Computed values

| Crystal | Symmetry | Method | Result |
|---|---|---|---|
| K3Tm2SbTe6 | C2/m | r2SCAN+rVV10 | electron DOS mass mde 3.6 m₀; conduction-band effective DOS at 300 K 1.7e+20 cm^-3; gap to the next-higher conduction band 0.02 eV; effective mass of holes 1.1 m₀; valence-band density-of-states effective mass 4.8 m₀; NV (300 K) 2.6e+20 cm^-3 |
| Cs3La2US6 | C2/m | r2SCAN+rVV10 | electron DOS mass mde 1.2 m₀; conduction-band effective DOS at 300 K 3.1e+19 cm^-3; energy offset of the next same-spin conduction band 0.00 eV; effective mass of holes 34 m₀; valence-band density-of-states effective mass 14 m₀; NV (300 K) 1.4e+21 cm^-3 |
| lithium silver scandium fluoride (LiAg2ScF6) | P21/c | r²SCAN | electron DOS mass mde 0.53 m₀; conduction-band effective DOS at 300 K 9.7e+18 cm^-3; gap to the next-higher conduction band 2.33 eV; effective mass of holes 27 m₀; valence-band density-of-states effective mass 33 m₀; NV (300 K) 4.8e+21 cm^-3 |
| Li2Ni2PtO6 | C2/m | r2SCAN+U | electron DOS mass mde 2.1 m₀; conduction-band effective DOS at 300 K 7.9e+19 cm^-3; energy offset of the next same-spin conduction band 0.52 eV; effective mass of holes 2.3 m₀; valence-band density-of-states effective mass 2.5 m₀; NV (300 K) 1e+20 cm^-3 |
| ordered Cs0.5K0.5BH4 | R-3m | r²SCAN | electron DOS mass mde 1.5 m₀; conduction-band effective DOS at 300 K 4.4e+19 cm^-3; gap to the next-higher conduction band 1.56 eV; effective mass of holes 4.5 m₀; valence-band density-of-states effective mass 5.7 m₀; NV (300 K) 3.4e+20 cm^-3 |
| PtP2O7 | P-1 | r²SCAN | electron DOS mass mde 1.5 m₀; conduction-band effective DOS at 300 K 4.8e+19 cm^-3; gap to the next-higher conduction band 0.29 eV; effective mass of holes 2.4 m₀; valence-band density-of-states effective mass 2.4 m₀; NV (300 K) 9.5e+19 cm^-3 |
| CaC2O4 | C2/m | r²SCAN | electron DOS mass mde 7.3 m₀; conduction-band effective DOS at 300 K 4.9e+20 cm^-3; gap to the next-higher conduction band 0.59 eV; effective mass of holes 15 m₀; valence-band density-of-states effective mass 12 m₀; NV (300 K) 1.1e+21 cm^-3 |
| strontium manganese sulfide (SrMn2S4) | Fdd2 | r²SCAN | electron DOS mass mde 0.61 m₀; conduction-band effective DOS at 300 K 1.2e+19 cm^-3; energy offset of the next same-spin conduction band 0.32 eV; effective mass of holes 1.5 m₀; valence-band density-of-states effective mass 1.7 m₀; NV (300 K) 5.5e+19 cm^-3 |
| Ca3USc2P6 | C2/m | r²SCAN | electron DOS mass mde 6.7 m₀; conduction-band effective DOS at 300 K 4.3e+20 cm^-3; gap to the next-higher conduction band 0.13 eV; effective mass of holes 1.6 m₀; valence-band density-of-states effective mass 2.8 m₀; NV (300 K) 1.2e+20 cm^-3 |
| zinc blende BeS | - | r²SCAN | electron DOS mass mde 0.84 m₀; conduction-band effective DOS at 300 K 1.9e+19 cm^-3; gap to the next-higher conduction band 1.75 eV; effective mass of holes 0.68 m₀; valence-band density-of-states effective mass 2.3 m₀; NV (300 K) 8.6e+19 cm^-3 |
| barium manganese plutonium oxide (BaMnPuO6) | P-31c | r²SCAN | electron DOS mass mde 13 m₀; conduction-band effective DOS at 300 K 1.1e+21 cm^-3; energy offset of the next same-spin conduction band 0.00 eV; energy offset to the CBM of the other spin channel 0.63 eV; effective mass of holes 13 m₀; valence-band density-of-states effective mass 12 m₀ |
| K2LiVSe4 | Fddd | r2SCAN+rVV10 | electron DOS mass mde 2.2 m₀; conduction-band effective DOS at 300 K 8e+19 cm^-3; gap to the next-higher conduction band 0.02 eV; effective mass of holes 1.5 m₀; valence-band density-of-states effective mass 3.2 m₀; NV (300 K) 1.5e+20 cm^-3 |
| EuZnAsF | P4/nmm | r²SCAN | electron DOS mass mde 0.74 m₀; conduction-band effective DOS at 300 K 1.6e+19 cm^-3; energy offset of the next same-spin conduction band 0.45 eV; valence-band density-of-states effective mass 42 m₀; NV (300 K) 6.7e+21 cm^-3; E(VB) − E(VB−1) in the spin channel of the valence-band maximum 0.00 eV |
| Pb8MnSi6O21 | R-3c | r2SCAN+U | electron DOS mass mde 1.5 m₀; conduction-band effective DOS at 300 K 4.6e+19 cm^-3; energy offset of the next same-spin conduction band 0.12 eV; energy offset to the CBM of the other spin channel 0.01 eV; effective mass of holes 13 m₀; valence-band density-of-states effective mass 8.1 m₀ |
| CIF3 | Cmce | r2SCAN+rVV10 | electron DOS mass mde 7.5 m₀; conduction-band effective DOS at 300 K 5.2e+20 cm^-3; gap to the next-higher conduction band 0.00 eV; effective mass of holes 2.1 m₀; valence-band density-of-states effective mass 3.4 m₀; NV (300 K) 1.6e+20 cm^-3 |
| BiCd2PaO6 | R3 | r²SCAN | electron DOS mass mde 7.5 m₀; conduction-band effective DOS at 300 K 5.1e+20 cm^-3; gap to the next-higher conduction band 0.18 eV; effective mass of holes 1.9 m₀; valence-band density-of-states effective mass 4.5 m₀; NV (300 K) 2.4e+20 cm^-3 |
| gadolinium silver oxide (GdAgO2) | P63/mmc | r²SCAN | electron DOS mass mde 0.69 m₀; conduction-band effective DOS at 300 K 1.4e+19 cm^-3; energy offset of the next same-spin conduction band 0.55 eV; effective mass of holes 3.3 m₀; valence-band density-of-states effective mass 15 m₀; NV (300 K) 1.4e+21 cm^-3 |
| Ge3SeS2 | P21/m | r2SCAN+rVV10 | electron DOS mass mde 0.41 m₀; conduction-band effective DOS at 300 K 6.6e+18 cm^-3; gap to the next-higher conduction band 0.29 eV; effective mass of holes 0.75 m₀; valence-band density-of-states effective mass 1.0 m₀; NV (300 K) 2.5e+19 cm^-3 |
| cesium lanthanum actinium selenide (Cs3La2AcSe6) | C2/m | r2SCAN+rVV10 | electron DOS mass mde 1.3 m₀; conduction-band effective DOS at 300 K 3.8e+19 cm^-3; gap to the next-higher conduction band 0.29 eV; effective mass of holes 1.3 m₀; valence-band density-of-states effective mass 2.7 m₀; NV (300 K) 1.1e+20 cm^-3 |
| Cu2FeSbO6 | P1 | r2SCAN+U | electron DOS mass mde 14 m₀; conduction-band effective DOS at 300 K 1.3e+21 cm^-3; energy offset of the next same-spin conduction band 0.08 eV; effective mass of holes 4.8 m₀; valence-band density-of-states effective mass 5.3 m₀; NV (300 K) 3e+20 cm^-3 |
| K2Pa2O5F2 | I4/mmm | r²SCAN | electron DOS mass mde 9.8 m₀; conduction-band effective DOS at 300 K 7.7e+20 cm^-3; gap to the next-higher conduction band 0.05 eV; effective mass of holes 0.98 m₀; valence-band density-of-states effective mass 3.5 m₀; NV (300 K) 1.6e+20 cm^-3 |
| rubidium lithium aluminum fluoride (Rb2LiAlF6) | R-3m | r²SCAN | electron DOS mass mde 0.52 m₀; conduction-band effective DOS at 300 K 9.5e+18 cm^-3; gap to the next-higher conduction band 1.75 eV; effective mass of holes 16 m₀; valence-band density-of-states effective mass 9.1 m₀; NV (300 K) 6.9e+20 cm^-3 |
| CsGeNbS5 | P-1 | r2SCAN+rVV10 | electron DOS mass mde 1.6 m₀; conduction-band effective DOS at 300 K 4.9e+19 cm^-3; gap to the next-higher conduction band 0.70 eV; effective mass of holes 3.0 m₀; valence-band density-of-states effective mass 6.5 m₀; NV (300 K) 4.2e+20 cm^-3 |
| Rb2Cd2Te2Se | C2/m | r2SCAN+rVV10 | electron DOS mass mde 0.31 m₀; conduction-band effective DOS at 300 K 4.2e+18 cm^-3; gap to the next-higher conduction band 0.79 eV; effective mass of holes 1.0 m₀; valence-band density-of-states effective mass 2.4 m₀; NV (300 K) 9.3e+19 cm^-3 |
| rubidium protactinium uranium selenide (Rb2PaU2Se6) | C2/m | r2SCAN+rVV10 | electron DOS mass mde 0.98 m₀; conduction-band effective DOS at 300 K 2.4e+19 cm^-3; energy offset of the next same-spin conduction band 0.09 eV; energy offset to the CBM of the other spin channel 0.46 eV; effective mass of holes 5.3 m₀; valence-band density-of-states effective mass 10 m₀ |
| LaAl2B28 | P1 | r²SCAN | electron DOS mass mde 1.4 m₀; conduction-band effective DOS at 300 K 4.1e+19 cm^-3; gap to the next-higher conduction band 0.59 eV; effective mass of holes 1.8 m₀; valence-band density-of-states effective mass 2.3 m₀; NV (300 K) 9e+19 cm^-3 |
| CsAgScCl5 | C2/c | r2SCAN+rVV10 | electron DOS mass mde 1.5 m₀; conduction-band effective DOS at 300 K 4.7e+19 cm^-3; gap to the next-higher conduction band 0.18 eV; effective mass of holes 2.4 m₀; valence-band density-of-states effective mass 2.2 m₀; NV (300 K) 8.1e+19 cm^-3 |
| yttrium magnesium aluminum sulfide (Y3MgAlS7) | P63 | r²SCAN | electron DOS mass mde 4.0 m₀; conduction-band effective DOS at 300 K 2e+20 cm^-3; gap to the next-higher conduction band 0.00 eV; effective mass of holes 1.1 m₀; valence-band density-of-states effective mass 1.6 m₀; NV (300 K) 5.1e+19 cm^-3 |
| lithium yttrium scandium sulfide (LiYSc4S8) | R3m | r²SCAN | electron DOS mass mde 1.2 m₀; conduction-band effective DOS at 300 K 3.1e+19 cm^-3; gap to the next-higher conduction band 0.00 eV; effective mass of holes 1.6 m₀; valence-band density-of-states effective mass 2.7 m₀; NV (300 K) 1.1e+20 cm^-3 |
| EuIn2Se2S2 | Cccm | r2SCAN+rVV10 | electron DOS mass mde 0.56 m₀; conduction-band effective DOS at 300 K 1e+19 cm^-3; energy offset of the next same-spin conduction band 0.00 eV; valence-band density-of-states effective mass 33 m₀; NV (300 K) 4.7e+21 cm^-3; E(VB) − E(VB−1) in the spin channel of the valence-band maximum 0.00 eV |
| yttrium tungsten boride (YWB4) | Pbam | r²SCAN | electron DOS mass mde 1.6 m₀; conduction-band effective DOS at 300 K 5.2e+19 cm^-3; gap to the next-higher conduction band 0.06 eV; effective mass of holes 0.38 m₀; valence-band density-of-states effective mass 1.2 m₀; NV (300 K) 3.3e+19 cm^-3 |
| Na2HgAuBr6 | P1 | r2SCAN+rVV10 | electron DOS mass mde 7.1 m₀; conduction-band effective DOS at 300 K 4.7e+20 cm^-3; energy offset of the next same-spin conduction band 1.02 eV; effective mass of holes 12 m₀; valence-band density-of-states effective mass 12 m₀; NV (300 K) 1.1e+21 cm^-3 |